DFT results

crystal & space group & case & theory & remark & result \\
\hline
Zr3RuLiZn & I4/mmm & - & DFT-r2SCAN & - & volume 18.0 Å³ per atom \\
rhombohedral MgZrZn17 & R3m & - & DFT-r2SCAN & - & mean Bader basin volume (Mg) 7.1 Å³; mean Bader basin volume (Zr) 16.8 Å³; mean Bader basin volume (Zn) 15.3 Å³ \\
scheelite-type YVO4 & I41/a & at 600 kelvin & DFT-r2SCAN & - & lattice thermal conductivity (a) 4.1 W/(m K); lattice thermal conductivity (b) 4.1 W/(m K); lattice thermal conductivity (c) 3.4 W/(m K) \\
tetragonal Sc5Au4In & P4/mmm & - & DFT-r2SCAN & - & mean Bader basin volume (Sc) 11.4 Å³; mean Bader basin volume (Au) 28.1 Å³; mean Bader basin volume (In) 30.6 Å³ \\
trigonal AuBiAs & P3m1 & - & DFT-r2SCAN & - & permittivity at 633 nm (ε1) -39; permittivity at 633 nm (ε2) 23 \\
CaAl2O4 & P21/m & electrons & r2SCAN+SOC & - & Seebeck coefficient at 300 K (doping 1e+18 per cm³) -640 μV/K; Seebeck coefficient at 300 K (doping 1e+19 per cm³) -443 μV/K; Seebeck coefficient at 300 K (doping 1e+20 per cm³) -249 μV/K; Seebeck coefficient at 300 K (doping 1e+21 per cm³) -81 μV/K \\
orthorhombic NaNdGa4Se8 & Fddd & - & r2SCAN+rVV10 & 4f levels left out & energy above hull 1 meV/atom; density 5.09 g/cm³ \\
monoclinic Ca4Nb2O9 & P21/c & - & DFT-r2SCAN & - & mean electron mass 1.80 electron masses \\
orthorhombic TlNiPtO4 & Imma & - & r2SCAN+U & - & net moment 0.21 μB per atom \\
perovskite BiRhO3 & - & V_O center, Wyckoff 8d, x = 0.19, y = 0.54, z = 0.67 & r2SCAN with HSE06 band edges & - & zero phonon line (hole capture at charge -1) 1.03 eV; relaxation energy (hole capture at charge -1) 0.21 eV; mean phonon energy (hole capture at charge -1) 31 meV; lower bound on the Huang Rhys factor (hole capture at charge -1) 6.6; classical barrier to nonradiative capture (hole capture at charge -1) 0.82 eV; emission peak if radiative (hole capture at charge -1) 0.82 eV \\
monoclinic Cs4YI7 & C2/m & - & r2SCAN+rVV10 & - & calculated least direct gap 2.86 eV; calculated band gap with spin-orbit coupling 2.62 eV \\
orthorhombic CsCu2Cl3 & Cmcm & - & r2SCAN+rVV10 & - & field gradient Vzz (Cs) 5.93 ×10²¹ V/m²; field gradient's asymmetry (Cs) 0.29; quadrupole coupling size (Cs) 0.492 MHz; highest NQR line (Cs) 0.105 MHz; field gradient Vzz (Cu) -3.19 ×10²¹ V/m²; field gradient's asymmetry (Cu) 0.96 \\
CsAuZnTe2 & Cmme & - & SevenNet-0 (machine-learned potential) & - & lowest optical phonon at the zone centre (negative if imaginary) -25.96 cm⁻¹ \\
cubic MgScRhPt & F-43m & Sc_Rh (q = 0) center, 32-atom supercell & DFT-PBEsol & - & density of states within about 0.4 eV of the Fermi level 0.429 states/eV per atom \\
monoclinic Hf3SnO8 & P2 & - & DFT-r2SCAN & - & percent change of axes for 1 percent of volume (a) 0.12; percent change of axes for 1 percent of volume (b) 0.51; percent change of axes for 1 percent of volume (c) 0.38 \\
monoclinic La2Rh2Zn3 & C2/m & - & DFT-r2SCAN & - & resistivity times mean free path along worst axis 26.3 ×10⁻¹⁶ Ω m² \\